* Y2Ni3RuGe4 [P-4m2]: r²SCAN real part of the relative permittivity at 633 nm -1.0, dielectric loss factor ε″ at 633 nm wavelength 14
* hexagonal Sc3Ag2Zn3 [P-62m, hexagonal]: r²SCAN real part of the relative permittivity at 633 nm -8.4, dielectric loss factor ε″ at 633 nm wavelength 17
* tetragonal ScNi4Al8 [I4/mmm, tetragonal]: r²SCAN real part of the relative permittivity at 633 nm 0.36, dielectric loss factor ε″ at 633 nm wavelength 17
* orthorhombic BaPd2Ga2Al [Cmcm, orthorhombic]: r²SCAN real part of the relative permittivity at 633 nm -4.3, dielectric loss factor ε″ at 633 nm wavelength 15
* orthorhombic Ca2Pd2P [Immm, orthorhombic]: r²SCAN real part of the relative permittivity at 633 nm 7.2, dielectric loss factor ε″ at 633 nm wavelength 22
* tetragonal MnAuAl2 [P4/mmm, tetragonal]: r²SCAN real part of the relative permittivity at 633 nm -5.2, dielectric loss factor ε″ at 633 nm wavelength 25
* Ba2Ag3Ga4Sn [P-4m2]: r²SCAN real part of the relative permittivity at 633 nm -6.1, dielectric loss factor ε″ at 633 nm wavelength 18
* trigonal Mg2RhZn6 [P-3m1, trigonal]: r²SCAN real part of the relative permittivity at 633 nm -13, dielectric loss factor ε″ at 633 nm wavelength 18
* hexagonal ScAuGa [P-62m, hexagonal]: r²SCAN real part of the relative permittivity at 633 nm 6.9, dielectric loss factor ε″ at 633 nm wavelength 25
* tetragonal CaMg8Rh4 [I4/mmm, tetragonal]: r²SCAN real part of the relative permittivity at 633 nm -5.1, dielectric loss factor ε″ at 633 nm wavelength 13
* YbNiIr [Imma]: r²SCAN real part of the relative permittivity at 633 nm -11, dielectric loss factor ε″ at 633 nm wavelength 20
* tetragonal Sr2Rh4ZnGa3 [P-4m2, tetragonal]: r²SCAN real part of the relative permittivity at 633 nm -5.5, dielectric loss factor ε″ at 633 nm wavelength 18
* HfNb2Si [Cmcm]: r²SCAN real part of the relative permittivity at 633 nm 1.8, dielectric loss factor ε″ at 633 nm wavelength 23
* orthorhombic BaZr2N3 [Immm, orthorhombic]: r²SCAN real part of the relative permittivity at 633 nm 3.0, dielectric loss factor ε″ at 633 nm wavelength 4.5
* orthorhombic PdRuO4 [Cmmm, orthorhombic]: r²SCAN real part of the relative permittivity at 633 nm 10, dielectric loss factor ε″ at 633 nm wavelength 12
* monoclinic In6SnBi2 [C2/m, monoclinic]: r2SCAN+rVV10 real part of the relative permittivity at 633 nm -31, dielectric loss factor ε″ at 633 nm wavelength 26
* orthorhombic LaNiIr [Imma, orthorhombic]: r²SCAN real part of the relative permittivity at 633 nm -5.6, dielectric loss factor ε″ at 633 nm wavelength 20
* orthorhombic MgPtGa2 [Cmcm, orthorhombic]: r²SCAN real part of the relative permittivity at 633 nm -8.7, dielectric loss factor ε″ at 633 nm wavelength 14
* tetragonal TiNi5P [P4/mmm, tetragonal]: r²SCAN real part of the relative permittivity at 633 nm 0.79, dielectric loss factor ε″ at 633 nm wavelength 33
* rhombohedral PtAg3 [R-3m, rhombohedral]: r²SCAN real part of the relative permittivity at 633 nm -13, dielectric loss factor ε″ at 633 nm wavelength 9.0
* Mg2CuGe2 [C2/m]: r²SCAN real part of the relative permittivity at 633 nm 10, dielectric loss factor ε″ at 633 nm wavelength 24
* cubic Sr3Ni4Sn4 [I-43m, cubic]: r²SCAN real part of the relative permittivity at 633 nm -2.1, dielectric loss factor ε″ at 633 nm wavelength 16
* tetragonal Er2MgGe2 [P4/mbm, tetragonal]: r²SCAN real part of the relative permittivity at 633 nm 12, dielectric loss factor ε″ at 633 nm wavelength 19
* Pd2RhS2 [Ibam]: r²SCAN real part of the relative permittivity at 633 nm 2.3, dielectric loss factor ε″ at 633 nm wavelength 23
* orthorhombic Hf3Zn3Al [Imm2, orthorhombic]: r²SCAN real part of the relative permittivity at 633 nm 2.4, dielectric loss factor ε″ at 633 nm wavelength 15
* tetragonal In2GaBi [P4/mmm, tetragonal]: r2SCAN+rVV10 real part of the relative permittivity at 633 nm -33, dielectric loss factor ε″ at 633 nm wavelength 23
* cubic Ni2PdSe4 [Fd-3m, cubic]: r²SCAN real part of the relative permittivity at 633 nm -5.7, dielectric loss factor ε″ at 633 nm wavelength 18
* PdSbTe [P21/c]: r2SCAN+rVV10 real part of the relative permittivity at 633 nm 3.6, dielectric loss factor ε″ at 633 nm wavelength 23
* hexagonal Ti5GaSb3 [P63/mcm, hexagonal]: r²SCAN real part of the relative permittivity at 633 nm 0.65, dielectric loss factor ε″ at 633 nm wavelength 18
* tetragonal LaRu2Ga2 [I4/mmm, tetragonal]: r²SCAN real part of the relative permittivity at 633 nm 2.7, dielectric loss factor ε″ at 633 nm wavelength 19
* monoclinic Sc6C2SeS3 [C2/m, monoclinic]: r²SCAN real part of the relative permittivity at 633 nm 7.4, dielectric loss factor ε″ at 633 nm wavelength 2.8
* orthorhombic TaNbBeB [Amm2, orthorhombic]: r²SCAN real part of the relative permittivity at 633 nm 5.9, dielectric loss factor ε″ at 633 nm wavelength 20